{"formula": "P-3m1 Co2AlSi2(01-11) on F-43m GaSb(100)", "xc": "r²SCAN+rVV10 with HSE06 band edges", "remark": "this method failed a lab check: a barrier's change between two metals on one substrate", "electron Schottky barrier [eV]": 0.48, "hole Schottky barrier [eV]": 0.14}
{"formula": "SnO monolayer/Cu(110) interface", "xc": "r²SCAN+rVV10 with HSE06 band edges", "remark": "this method failed a lab check: a barrier's change between two contacts, against spectra", "electron Schottky barrier [eV]": 1.624, "hole Schottky barrier [eV]": 2.364}
{"formula": "VNi3/c-BN(001)", "xc": "r²SCAN with HSE06 band edges", "remark": "this method failed its lab check", "electron Schottky barrier [eV]": 3.84, "hole Schottky barrier [eV]": 1.94}
{"formula": "I4/mmm ZrAl3(001) on Pa-3 ZnSe2(100)", "xc": "r²SCAN+rVV10 with HSE06 band edges", "remark": "this method failed a lab check: a barrier's change between two metals on one substrate", "electron Schottky barrier [eV]": 1.16, "hole Schottky barrier [eV]": 0.49}
{"formula": "Fm-3m Au(111) on Pnma SrCaGe(100)", "xc": "r²SCAN+rVV10 with HSE06 band edges", "remark": "this method failed a lab check: a barrier's change between two metals on one substrate", "electron Schottky barrier [eV]": 0.74, "hole Schottky barrier [eV]": 0.12}
{"formula": "Nb2AlC/c-BN(001)", "xc": "r²SCAN with HSE06 band edges", "remark": "this method failed its lab check", "electron Schottky barrier [eV]": 2.00, "hole Schottky barrier [eV]": 3.78}
{"formula": "P63/mmc Ti2AlN(0001) on Cmc21 BaZnF4(110)", "xc": "r²SCAN+rVV10 with HSE06 band edges", "remark": "this method failed a lab check: a barrier's change between two metals on one substrate", "electron Schottky barrier [eV]": 0.98, "hole Schottky barrier [eV]": 6.19}
{"formula": "Dy/InAlP2(001)", "xc": "r²SCAN with HSE06 band edges", "remark": "this method failed a lab check: a barrier's change between two contacts on one III–V crystal; this method failed a lab check: a barrier's change between two nitrides or other such compounds on Si or Ge; 4f levels left out", "electron Schottky barrier [eV]": 0.56, "hole Schottky barrier [eV]": 1.67}
{"formula": "YGe/c-BN(110)", "xc": "r²SCAN with HSE06 band edges", "remark": "this method failed its lab check", "electron Schottky barrier [eV]": 2.60, "hole Schottky barrier [eV]": 3.18}
{"formula": "a-Ti0.9B0.1O1.42N0.35/GaN stack", "xc": "r²SCAN with hybrid band edges", "remark": "a learned potential made the glass; this method failed a lab check: barrier for electrons", "CBM of Ti0.9B0.1O1.42N0.35 relative to GaN [eV]": 0.304}
{"formula": "Pnma Cr3C(010) contact on R-3m SrCN2(11-20)", "xc": "r²SCAN+rVV10 with HSE06 band edges", "remark": "this method failed a lab check: a barrier's change between two metals on one substrate", "electron Schottky barrier [eV]": 1.35, "hole Schottky barrier [eV]": 3.06}
{"formula": "Fm-3m Ag(110) on R3c BiFeO3(11-20)", "xc": "r²SCAN+rVV10 with HSE06 band edges", "remark": "this method failed a lab check: a barrier's change between two metals on one substrate", "electron Schottky barrier [eV]": 0.992, "hole Schottky barrier [eV]": 2.39}
{"formula": "Zn on CdS(0001)", "xc": "r²SCAN with HSE06 band edges", "remark": "this method failed a lab check: a barrier's change between two contacts on one III–V crystal; this method failed a lab check: a barrier's change between two nitrides or other such compounds on Si or Ge", "electron Schottky barrier [eV]": 0.156, "hole Schottky barrier [eV]": 2.01}
{"formula": "VNi2Ga on diamond(110)", "xc": "r²SCAN with HSE06 band edges", "remark": "this method failed its lab check", "electron Schottky barrier [eV]": 4.22, "hole Schottky barrier [eV]": 1.08}
{"formula": "Fm-3m Cu(100) on Fm-3m NaF(100)", "xc": "r²SCAN+rVV10 with HSE06 band edges", "remark": "this method failed a lab check: a barrier's change between two metals on one substrate", "electron Schottky barrier [eV]": 3.90, "hole Schottky barrier [eV]": 4.94}
{"formula": "Hf5Si3/Si(100), with interfacial In", "xc": "r²SCAN with HSE06 band edges", "remark": "this method failed its lab check", "electron Schottky barrier [eV]": 0.33, "hole Schottky barrier [eV]": 0.79}
{"formula": "VZn3 on GaN(10-10)", "xc": "r²SCAN with HSE06 band edges", "remark": "this method failed its lab check", "electron Schottky barrier [eV]": 1.27, "hole Schottky barrier [eV]": 1.88}
{"formula": "NiSi/Si(110), with interfacial Ge", "xc": "r²SCAN with HSE06 band edges", "remark": "this method failed its lab check", "electron Schottky barrier [eV]": 0.50, "hole Schottky barrier [eV]": 0.62}
{"formula": "Pt2Si/Si(111)", "xc": "r²SCAN with HSE06 band edges", "electron Schottky barrier [eV]": 0.687, "hole Schottky barrier [eV]": 0.432, "measured": "Pt2Si on Si: Schottky barrier for electrons = 0.78 eV ((100) face, n-type)"}
{"formula": "Sc3Si5/6H-SiC(0001)", "xc": "r²SCAN with HSE06 band edges", "remark": "this method failed its lab check", "electron Schottky barrier [eV]": 0.97, "hole Schottky barrier [eV]": 1.93}
{"formula": "Gd3Si5/Si(111), with interfacial S", "xc": "r²SCAN with HSE06 band edges", "remark": "this method failed its lab check; 4f levels left out", "electron Schottky barrier [eV]": 0.31, "hole Schottky barrier [eV]": 0.81}
{"formula": "P6/mmm LaZn5(0001) contact on F-43m InSb(111)A", "xc": "r²SCAN+rVV10 with HSE06 band edges", "remark": "this method failed a lab check: a barrier's change between two metals on one substrate", "electron Schottky barrier [eV]": 0.105, "hole Schottky barrier [eV]": -0.0158}
{"formula": "Pm-3m HoHg(100) contact on R-3m BaTiF6(10-10)", "xc": "r²SCAN+rVV10 with HSE06 band edges", "remark": "this method failed a lab check: a barrier's change between two metals on one substrate; 4f levels left out", "electron Schottky barrier [eV]": 0.45, "hole Schottky barrier [eV]": 6.19}
{"formula": "P6/mmm VB2(10-12) contact on F-43m AlSb(110)", "xc": "r²SCAN+rVV10 with HSE06 band edges", "remark": "this method failed a lab check: a barrier's change between two metals on one substrate", "electron Schottky barrier [eV]": 1.00, "hole Schottky barrier [eV]": 0.553}
{"formula": "VPt3/AlN(000-1)", "xc": "r²SCAN with HSE06 band edges", "remark": "this method failed its lab check", "electron Schottky barrier [eV]": 3.03, "hole Schottky barrier [eV]": 2.58}
{"formula": "Pm-3m ScPd3(110) contact on P63/m Si3N4(10-10)", "xc": "r²SCAN+rVV10 with HSE06 band edges", "remark": "this method failed a lab check: a barrier's change between two metals on one substrate", "electron Schottky barrier [eV]": 3.55, "hole Schottky barrier [eV]": 2.24}
{"formula": "Imm2 Cu2SnTe3(010) contact on Pnma GdAlO3(001)", "xc": "r²SCAN+rVV10 with HSE06 band edges", "remark": "this method failed a lab check: a barrier's change between two metals on one substrate; 4f levels left out", "electron Schottky barrier [eV]": 3.46, "hole Schottky barrier [eV]": 3.38}
{"formula": "monolayer MoSe2 on Zr(10-10)", "xc": "r²SCAN+rVV10 with HSE06 band edges", "remark": "the sheet didn't stay whole; this method failed a lab check: a barrier's change between two contacts, against spectra", "electron Schottky barrier [eV]": 0.835, "hole Schottky barrier [eV]": 0.97}
{"formula": "P42/mnm TaO2(101) contact on Pm-3m KMnF3(111)", "xc": "r²SCAN+rVV10 with HSE06 band edges", "remark": "this method failed a lab check: a barrier's change between two metals on one substrate", "electron Schottky barrier [eV]": 1.43, "hole Schottky barrier [eV]": 3.64}
{"formula": "HfN/diamond(100)", "xc": "r²SCAN with HSE06 band edges", "remark": "this method failed its lab check", "electron Schottky barrier [eV]": 4.69, "hole Schottky barrier [eV]": 0.61}
{"formula": "oxygen in an interstitial site at the Si0.5Ge0.5(001)/C49-TiSi2(010) interface", "case": "1.62×10¹⁴ cm⁻²", "xc": "DFT (r2SCAN)", "remark": "another sort of site lies lower; an idealized interface; this method failed its lab check", "n-type Schottky barrier ΦBn [eV]": 0.42, "Schottky barrier height to p-type material, φBp [eV]": 0.17}
{"formula": "Cmcm ScGe2(021) contact on Pnma ThSe2(001)", "xc": "r²SCAN+rVV10 with HSE06 band edges", "remark": "this method failed a lab check: a barrier's change between two metals on one substrate", "electron Schottky barrier [eV]": 0.32, "hole Schottky barrier [eV]": 0.73}